InScSe3 (P21/m) was studied in PET-OMAD-S (machine-learned potential), where its bulk modulus equals 30 GPa.
Within r²SCAN, Rh5TiHf2 (Pbam) is found to have a permittivity at 633 nm (ε1) of 5.1 and a permittivity at 633 nm (ε2) of 23.
Nickel at the copper position in wurtz-stannite CdCu2SiS4 (in the growth that favours it most) was studied in r2SCAN with HSE06 band edges, where its formation energy with Fermi level at valence band top (charge +1) equals -0.26 eV, its formation energy with Fermi level at valence band top (charge 0) equals 0.56 eV and its formation energy with Fermi level at valence band top (charge -1) equals 2.56 eV.
Ga4AuRh (Imma) was studied in r²SCAN, where its nearest neighbours (Rh–Ga) equals 2.51 Å and its nearest neighbours (Au–Ga) equals 2.65 Å.
Co3Pt5 (P4/mmm) was studied in LDA, where its formation energy equals -0.07 eV/atom.
WMg2AgO6 (P1) (at 600 K) was studied in r²SCAN, where its median free path (heat carriers) equals 12 nm, its median speed (heat carriers) equals 2.9 km/s and its median lifetime (heat carriers) equals 3.6 ps.
Within r2SCAN with HSE06 band edges, Hf3Pt/a-ZrO2 (remark: a learned potential made the glass; doubtful) is found to have a hole barrier of 4.24 eV.
AgCu2NiSc4 (R-3m) was studied in r²SCAN, where its plasma frequency equals 4.78 eV, its rms Fermi velocity equals 4.83 ×10⁵ m/s, its resistivity times mean free path equals 10.9 ×10⁻¹⁶ Ω m², its lowest plasma frequency equals 4.67 eV, its highest plasma frequency equals 4.83 eV and its resistivity times mean free path along best axis equals 10.7 ×10⁻¹⁶ Ω m².
Within r²SCAN, AlZn2LiS4 (I-42m) is found to have a volume of 19.6 Å³/atom.
Within r²SCAN, Zn5Ni5La2 (Pmmm) is found to have a states at the Fermi level of 0.62 per eV per atom.
Interstitial hydrogen in AgBSe2 (I-42d) was studied in r2SCAN with HSE06 band edges, where its transition level above valence band (+1/-1) equals 0.67 eV and its transition level below conduction band (+1/-1) equals 1.95 eV.
AlW6Ta (R-3m) was studied in HSE, where its bulk modulus equals 284 GPa.